Computed values

compound  space group  method  result
Ga2PAs  Pmc2_1  DFT (PBEsol)  unit cell volume 170.6 Å³; number of formula units Z 2
BaCaHf2O6  Pm  DFT (PBEsol)  unit cell volume 140.0 Å³; number of formula units Z 1; volume per atom 14.00 Å³
Al6AsN5  P31m  SG4  cell volume V 142.3 Å³; number of formula units Z 1
Rh4Pt4Sb  Cmmm  DFT (r2SCAN)  unit cell volume (18 atoms) 287.3 Å³
SrAl2ZrO6  R32  DFT (LDA)  volume of the unit cell (hexagonal axes, Z = 3) 297.6 Å³
MnCo4Fe4  I4/mmm  MACE-MPA-0 (machine-learned potential)  volume of the unit cell 206.1 Å³; number of formula units Z 2
CdO  Pm-3n  r2SCAN+D3(BJ)-ATM  volume of the unit cell 238.4 Å³; number of formula units Z 6
H5NCl2  Imm2  vdW-DF2  conventional cell volume 229.8 Å³; number of atoms in the cell 16
Ti5NbN6  C2/m  PET-OMAD-S (machine-learned potential)  unit-cell volume (Z = 2) 227.8 Å³
NbV  Pm-3m  DFT (r2SCAN)  volume of the unit cell (Z = 1) 31.42 Å³; volume per atom 15.71 Å³
anatase-type ZrO2  -  DFT (PBE)  unit cell volume (12 atoms) 176.0 Å³; volume per atom 14.67 Å³
LiUNbO6  P2_1/c  r2SCAN+U  cell volume (Z = 4) 490.0 Å³
K2NiP2  Cmcm  DFT (r2SCAN)  unit cell volume (20 atoms) 460.4 Å³
rhombohedral Sb  R-3m  r2SCAN+D4  volume of the conventional unit cell (hexagonal axes, 6 atoms) 184.8 Å³
Mn2Fe2O5  C2/m  DFT (r2SCAN)  unit cell volume (Z = 4) 393.1 Å³; volume per atom 10.92 Å³
Cu6In2BiSb  P-6m2  OFR2  unit cell volume 176.3 Å³; number of formula units Z 1
perovskite-type YRh3B  Pm-3m  SCAN  volume of the conventional unit cell (Z = 1) 72.34 Å³
ordered Ge0.25Sn0.75O2  P3  DFT (PBE)  conventional cell volume (12 atoms) 274.8 Å³
TeP2O6F2  P-3  HSE06+D3  unit cell volume 160.3 Å³; number of formula units Z 1
ordered InSi0.5Ge0.5S3  Cm  DFT (LDA)  unit cell volume 423.4 Å³; number of atoms in the cell 20; volume per atom 21.17 Å³
UCoGe  Pnma  MACE-MPA-0 (machine-learned potential)  volume of the conventional unit cell 204.8 Å³; number of atoms in the cell 12
BaAuP  I-4m2  DFT (PBEsol)  unit cell volume 297.2 Å³; number of formula units Z 4
Li2MnScCrO5  Cc  DFT (r2SCAN)  unit cell volume 799.2 Å³; number of formula units Z 8
CdCN2  I-42d  PET-OMAD-S (machine-learned potential)  unit cell volume (32 atoms) 529.9 Å³